Calculated properties

MgSnN2(11-20) surface in P-6m2, slab thickness = 5.6 Å; WC (remark: doubtful); density of states N(E) averaged over approximately EF ± 0.2 eV: 0.113 states/eV per atom
ScNiB2 in Pnma; r²SCAN; formation energy: -0.64 eV atom⁻¹
Nb2CBi MAX phase; r²SCAN; calculated density: 10.00 g/cm³; E_compound − E_competing phases: 156 meV/atom; DOS at the Fermi level: 0.69 per eV per atom
cubic Li2S; GGA-PBE; lowest zone-center optical phonon frequency (negative if imaginary): 321.2 cm-1
Na2NiC2 in P-3m1; r²SCAN+rVV10; compression modulus: 54 GPa
Bi2O2Se in I4/mmm; HSE06@PBE; calculated smallest direct gap: 2.235 eV
B2 RhAl, at 1.5 GPa; GGA-PBEsol; mean atomic volume: 13.0 A^3/atom
Tm3Pt in Pnma; r²SCAN; formation energy: -0.82 eV atom⁻¹